{"formula": "NbSi", "sg": "Pnma", "xc": "DFT (LDA)", "unit cell volume [Å³]": 119.0, "number of formula units Z": 4}
{"formula": "ZnMnPN3", "sg": "P2_1", "xc": "r2SCAN+rVV10", "unit cell volume (Z = 2) [Å³]": 128.4, "volume per atom [Å³]": 10.70}
{"formula": "AlGa4NAs4", "sg": "R3m", "xc": "PET-OMAD-S (machine-learned potential)", "unit cell volume (hexagonal axes) [Å³]": 601.1, "number of atoms in the cell": 30}
{"formula": "Mg5Eu6C", "sg": "R-3c", "xc": "PBE+U", "unit cell volume (hexagonal axes, 72 atoms) [Å³]": 2458, "volume per atom [Å³]": 34.14}
{"formula": "Ga2Al2NSb3", "sg": "C2", "xc": "MACE-MPA-0 (machine-learned potential)", "unit cell volume (Z = 2) [Å³]": 378.4}
{"formula": "In5GaP2As4", "sg": "Cm", "xc": "PET-OMAD-S+D3(BJ) (machine-learned potential)", "unit cell volume [Å³]": 612.6, "number of atoms in the cell": 24}
{"formula": "Pb2TeSe6", "sg": "C2/m", "xc": "rVV10", "unit cell volume (Z = 2) [Å³]": 524.3}
{"formula": "EuMg2F6", "sg": "P4/mmm", "xc": "DFT-r2SCAN", "unit cell volume (9 atoms) [Å³]": 122.2}
{"formula": "Cu10ZnNiTe8", "sg": "P-4", "xc": "DFT-r2SCAN", "unit cell volume (20 atoms) [Å³]": 411.2}
{"formula": "TlGaCl2Br2", "sg": "C2/m", "xc": "DFT (LDA)", "unit cell volume (Z = 2) [Å³]": 303.8}
{"formula": "3R-CuInO2", "xc": "BEEF-vdW", "unit cell volume (hexagonal axes) [Å³]": 173.8, "number of atoms in the cell": 12}
{"formula": "Cs4Zn2SnSi", "sg": "Amm2", "xc": "LC-ωPBE+SOC", "unit cell volume [Å³]": 642.1, "number of formula units Z": 2}